Simulation summary

Task: estimate the LDA result for trigonal Sn3C (P3m1).
Answer: unit cell volume (Z = 1) 91.01 Å³

Q: What does HSE give for MoZn3 (Pm-3m)?
A: The unit cell volume (Z = 1) is 56.97 Å³.

Q: What does optB88-vdW give for monoclinic BiBa6B3S12 (P21/c)?
A: The unit cell volume is 2250 Å³ and the number of formula units Z is 4.

Q: What does LDA give for monoclinic Pb2GeSiO8 (C2/m)?
A: The unit cell volume is 261.9 Å³ and the number of formula units Z is 2.

Q: What does GFN1-xTB (tight binding) give for cubic Ga4As3N (P-43m)?
A: The unit cell volume is 166.9 Å³ and the number of formula units Z is 1.

Q: What does SCAN+rVV10 give for CdHg3ZnSe5 (R3m)?
A: The unit cell volume (hexagonal axes) is 821.6 Å³ and the number of formula units Z is 3.

Q: What does GGA-PBEsol give for orthorhombic Ga6La4O15 (Ima2)?
A: The unit cell volume is 1340 Å³ and the number of atoms in the cell is 100.

Q: What does r2SCAN+rVV10 give for hexagonal AlBa2GeF2 (P63/mmc)?
A: The unit cell volume is 287.0 Å³ and the number of formula units Z is 2.

Task: estimate the r²SCAN result for rhombohedral MgB (R-3m).
Answer: unit cell volume (hexagonal axes) 150.8 Å³ and number of atoms in the cell 12

Q: What does PET-MAD (a learned potential that was trained on r2SCAN), at its own relaxed structure and not DFT's give for monoclinic boron carbide (Cm)?
A: The unit cell volume (30 atoms) is 216.9 Å³.

Q: What does r²SCAN give for monoclinic Dy2PbTe4 (P2/m)?
A: The unit cell volume is 251.3 Å³, the number of atoms in the cell is 7 and the volume per atom is 35.90 Å³.

Task: estimate the GGA-PBEsol result for trigonal Hg5CdS6 (P31m).
Answer: unit cell volume (Z = 1) 304.4 Å³